DFT results

Calculations on tetragonal CsFe₂AsS in I4mm, No. 107 with r2SCAN yield a unit-cell volume (Z = 2) of 231.6 Å³.
Calculations on monoclinic Sc₄Se₃STe₂ in C2, No. 5 with HSE06 yield a unit-cell volume of 529.9 Å³ and a number of formula units Z of 2.
With r2SCAN, we obtain for CaPt4Si2 in Pnma a unit-cell volume of 461.7 Å³ and a number of atoms in the cell of 28.
Calculations on rhombohedral Ga₃B₄As₄Sb₃ in R3m, No. 160 with PBEsol yield a unit-cell volume (hexagonal axes, 42 atoms) of 787.5 Å³ and a volume per atom of 18.75 Å³.